| crystal | space group | system | theory | longest distance from Pd to its first shell of neighbours [Å] | strain normal to the (010) plane [%] |
|---|---|---|---|---|---|
| SrPdO<sub>3</sub> | C2/m, No. 12 | +1% biaxial strain in the (010) plane | r2SCAN | 2.030 | -0.656 |